Computed values

Within PET-OMAD-S (machine-learned potential), PtSi₂ (space group Fm3̄m) is found to have a directionally averaged linear coefficient of thermal expansion (CTE) at 300 K of 10.37 ppm/K, a Grüneisen parameter at 300 K of 2.015, a constant-pressure heat capacity at 300 K of 67.59 J/(mol K) and an entropy (298.15 K) of 80.61 J/(mol K).
Within r2SCAN, harmonic, B2 ScRu is found to have a r2SCAN ratio of the top to the bottom of the first phonon gap (1 if gapless) of 1, a r2SCAN ZPE of 32.5 meV per atom and a r²SCAN-calculated S_vib at 298 K of 63.0 J/(mol K).
HfPd₃Pt₄ (space group Immm) was studied in r2SCAN, where its energy above the convex hull equals 51 meV per atom, its atomisation energy per atom equals 5.71 eV/atom, its DOS at EF equals 0.60 per eV per atom, its bare linear specific-heat coefficient γb equals 11.36 mJ/(mol K²), its mass per unit volume equals 17.06 g/cm3 and its ΔEf with SOC equals -0.528 eV/atom.
Y₂Ni₄RhAs₃ (space group P4̄m2) was studied in r2SCAN, where its energy above the convex hull equals 97 meV per atom, its atomisation energy per atom equals 4.85 eV/atom, its DOS at EF equals 0.77 per eV per atom, its bare linear specific-heat coefficient γb equals 18.3 mJ/(mol K²) and its mass per unit volume equals 7.87 g/cm3.
Within PBEsol+DMFT, Ni₂CuAl₃ (space group P3̄m1) (at the lattice parameters of Pd₂CuAl₃) is found to have a Sommerfeld coefficient γ of 4.728 mJ/(mol K²).
Within r2SCAN, Pd₆Pt₃Al (space group P2₁/m) is found to have an energy above the convex hull of 21 meV per atom, an atomisation energy per atom of 4.81 eV/atom, a DOS at EF of 1.07 per eV per atom, a bare linear specific-heat coefficient γb of 25.2 mJ/(mol K²), a mass per unit volume of 14.02 g/cm3 and a ΔEf with SOC of -0.283 eV/atom.
Within r2SCAN, Y₂Rh₆Si (space group Fm3̄m) is found to have an energy above the convex hull of 2 meV per atom, an atomisation energy per atom of 5.85 eV/atom, a DOS at EF of 0.80 per eV per atom, a bare linear specific-heat coefficient γb of 17.01 mJ/(mol K²) and a mass per unit volume of 9.26 g/cm3.
Within PBEsol+DMFT, RuIrO₄ (space group Cmmm) is found to have a Sommerfeld coefficient γ of 11.088 mJ/(mol K²).